First-principles data

At the rev-vdW-DF2 level, KAsSe2 (Cc) shows a cell volume of 541.9 Å³ and a number of formula units Z of 4.
According to PBE, Cs2SiAs2 (Ibam) has a cell volume of 745.8 Å³ and a number of atoms in the cell of 20.
At the r2SCAN level, Li4SbF7 (F-43m) shows a cell volume of 653.8 Å³, a number of atoms in the cell of 48 and a volume per atom of 13.62 Å³.
At the PBEsol level, Al3Cu (I4/mmm) shows a cell volume (Z = 2) of 118.1 Å³.
According to r²SCAN+U, UCs2I4F2 (C2/m) has a cell volume of 773.3 Å³ and a number of atoms in the cell of 18.
At the r2SCAN level, Pa3B2C4 (Immm) shows a cell volume (18 atoms) of 231.5 Å³ and a volume per atom of 12.86 Å³.
At the r2SCAN level, WRh5 (P-62m) shows a cell volume (6 atoms) of 83.72 Å³.
According to r²SCAN+rVV10, Be2KF5 (I-42m) has a cell volume (Z = 4) of 499.8 Å³.
At the r2SCAN level, gamma-lithium iron(III) oxide shows a cell volume (Z = 4) of 141.9 Å³.
At the HSE12s level, In3NiLa4 (Pmm2) shows a cell volume (Z = 1) of 244.5 Å³.
According to HSEsol, NaGeSi12C12H9 (P1) has a cell volume (35 atoms) of 404.6 Å³ and a volume per atom of 11.56 Å³.
At the r2SCAN level, Co4Gd3Ge4 (Immm) shows a cell volume (Z = 2) of 383.0 Å³.
At the PET-OMat-S+D3(BJ) (machine-learned potential) level, InGaSe2 (R3m) shows a cell volume (hexagonal axes) of 322.4 Å³ and a number of atoms in the cell of 12.
According to PBE+D3(BJ), magnesium sulfide (R3m) has a cell volume (hexagonal axes) of 955.4 Å³ and a number of atoms in the cell of 42.
According to HSE06+D3, wittichenite (Cu3BiS3) has a cell volume (28 atoms) of 495.9 Å³.
According to r2SCAN, Be6OsFe8Si9 (Cmmm) has a cell volume (48 atoms) of 477.6 Å³.
At the optB88-vdW level, PbHgSeTe (P-6m2) shows a cell volume of 322.0 Å³, a number of formula units Z of 2 and a volume per atom of 40.26 Å³.
According to r2SCAN, Ni2ScP2 (I4/mmm) has a cell volume of 129.1 Å³, a number of atoms in the cell of 10 and a volume per atom of 12.91 Å³.
At the HSE06 level, AlLa3CaS7 (P63) shows a cell volume (Z = 2) of 575.3 Å³.
According to PBEsol, FeSi (Pm-3m) has a cell volume of 20.41 Å³ and a number of formula units Z of 1.
At the MACE-MPA-0 (a learned potential that was trained on PBE), at its own relaxed structure and not DFT's level, cotunnite-type lead(II) bromide shows a cell volume (Z = 4) of 483.1 Å³.
According to r²SCAN+rVV10, AgS2 (Pa-3) has a cell volume (12 atoms) of 233.5 Å³.
According to r²SCAN+D3(BJ), C34H24O2 (C2/c) has a cell volume of 2257 Å³ and a number of atoms in the cell of 240.
At the MS2 level, NaInTe2O6 (Pbca) shows a cell volume of 1195 Å³ and a number of formula units Z of 8.
At the vdW-DF-cx level, Y2Sc2O6H2Se (R-3m) shows a cell volume (hexagonal axes) of 487.1 Å³, a number of atoms in the cell of 39 and a volume per atom of 12.49 Å³.
At the r2SCAN level, hcp strontium (P63/mmc) shows a cell volume of 114.2 Å³ and a number of atoms in the cell of 2.
At the PET-OMat-S+D3(BJ) (machine-learned potential) level, CdZn2S3 (P3m1) shows a cell volume (Z = 1) of 127.6 Å³ and a volume per atom of 21.26 Å³.
At the SevenNet-0+D3(BJ) (machine-learned potential) level, monoclinic NaHO shows a cell volume of 60.44 Å³ and a number of formula units Z of 2.
At the BEEF-vdW level, Li2ZnSnSe4 (Pc) shows a cell volume (16 atoms) of 413.9 Å³ and a volume per atom of 25.87 Å³.
According to rev-vdW-DF2, SnZnO2 (P4mm) has a cell volume (Z = 3) of 205.7 Å³ and a volume per atom of 17.14 Å³.
At the WC level, AuRh (I41/amd) shows a cell volume of 125.1 Å³ and a number of atoms in the cell of 8.
At the r²SCAN+rVV10 level, NbSeS (P-3m1) shows a cell volume of 125.9 Å³, a number of formula units Z of 2 and a volume per atom of 20.98 Å³.